compound & space group & method & result \\
\hline
Pd$_5$In$_2$Ge & Pbam, orthorhombic & DFT (r2SCAN) & Im ε$_{inter}$ at ħω = 3 eV 9.2; Im ε$_{inter}$ at ħω = 5 eV 6.9 \\
La$_4$BiTe$_3$ & Cmmm, orthorhombic & r2SCAN+rVV10 & Im ε$_{inter}$ at ħω = 0.5 eV 6.0; Im ε$_{inter}$ at ħω = 0.75 eV 2.0; Im ε$_{inter}$ at ħω = 1 eV 1.4; Im ε$_{inter}$ at ħω = 1.25 eV 1.8; Im ε$_{inter}$ at ħω = 1.5 eV 2.1; Im ε$_{inter}$ at ħω = 2 eV 4.8 \\
Ni8GeP2 & Immm & DFT (r2SCAN) & Im ε$_{inter}$ at ħω = 0.5 eV 74; Im ε$_{inter}$ at ħω = 0.75 eV 62; Im ε$_{inter}$ at ħω = 1 eV 43; Im ε$_{inter}$ at ħω = 1.25 eV 37; Im ε$_{inter}$ at ħω = 1.5 eV 30; Im ε$_{inter}$ at ħω = 2 eV 17 \\
TiCoPtGa & F-43m & DFT (r2SCAN) & Im ε$_{inter}$ at ħω = 3 eV 22; Im ε$_{inter}$ at ħω = 5 eV 10 \\
ScAgGa & P6$_3$/mmc, hexagonal & DFT (r2SCAN) & Im ε$_{inter}$ at ħω = 0.5 eV 15; Im ε$_{inter}$ at ħω = 0.75 eV 5.5; Im ε$_{inter}$ at ħω = 1 eV 11; Im ε$_{inter}$ at ħω = 1.25 eV 26; Im ε$_{inter}$ at ħω = 1.5 eV 21; Im ε$_{inter}$ at ħω = 2 eV 13 \\
Ba$_2$PtZn$_3$ & Fmmm, orthorhombic & DFT (r2SCAN) & Im ε$_{inter}$ at ħω = 3 eV 6.4; Im ε$_{inter}$ at ħω = 5 eV 3.1 \\
HfZr5P6 & C2/m & DFT (r2SCAN) & Im ε$_{inter}$ at ħω = 3 eV 11; Im ε$_{inter}$ at ħω = 5 eV 9.5 \\
Nb$_2$BeB & Amm2, orthorhombic & DFT (r2SCAN) & Im ε$_{inter}$ at ħω = 0.5 eV 50; Im ε$_{inter}$ at ħω = 0.75 eV 22; Im ε$_{inter}$ at ħω = 1 eV 19; Im ε$_{inter}$ at ħω = 1.25 eV 20; Im ε$_{inter}$ at ħω = 1.5 eV 22; Im ε$_{inter}$ at ħω = 2 eV 20 \\
LiYPt2Ga2 & P-3m1 & DFT (r2SCAN) & Im ε$_{inter}$ at ħω = 3 eV 9.2; Im ε$_{inter}$ at ħω = 5 eV 6.7 \\
Mg$_{14}$ZnSn & P$\bar{6}$m2, hexagonal & DFT (r2SCAN) & Im ε$_{inter}$ at ħω = 0.5 eV 171; Im ε$_{inter}$ at ħω = 0.75 eV 113; Im ε$_{inter}$ at ħω = 1 eV 70; Im ε$_{inter}$ at ħω = 1.25 eV 52; Im ε$_{inter}$ at ħω = 1.5 eV 33; Im ε$_{inter}$ at ħω = 2 eV 13 \\
TaCu$_2$Zn & P4mm, tetragonal & DFT (r2SCAN) & Im ε$_{inter}$ at ħω = 0.5 eV 65; Im ε$_{inter}$ at ħω = 0.75 eV 47; Im ε$_{inter}$ at ħω = 1 eV 28; Im ε$_{inter}$ at ħω = 1.25 eV 21; Im ε$_{inter}$ at ħω = 1.5 eV 19; Im ε$_{inter}$ at ħω = 2 eV 9.6 \\
Ca$_4$PdAl$_3$ & Pmm2, orthorhombic & DFT (r2SCAN) & Im ε$_{inter}$ at ħω = 3 eV 4.3; Im ε$_{inter}$ at ħω = 5 eV 4.4 \\